Calculated properties

SiP2ON4 (P21), no spin by r²SCAN+rVV10 -> mass per unit volume 2.98 g/cm³, cohesive energy per atom 5.19 eV per atom
Co3SnSi (P4/nmm) by r²SCAN -> mass per unit volume 7.83 g/cm³, E_compound − E_competing phases 72 meV/atom, cohesive energy per atom 4.54 eV per atom, total density of states (TDOS) at EF 0.54 per eV per atom
Li3TaO4 (I-42m) by r²SCAN -> mass per unit volume 4.867 g/cm³, average nearest-neighbor distance ⟨dNN⟩ 1.901 Å, lattice parameter a 4.510 Å, c lattice constant 8.914 Å, average distance from the Ta site to its 4 nearest neighbors 1.855 Å
Fe8Zn (I4/mmm) by r²SCAN -> mass per unit volume 7.95 g/cm³, E_compound − E_competing phases 14 meV/atom, cohesive energy per atom 4.30 eV per atom, total density of states (TDOS) at EF 0.60 per eV per atom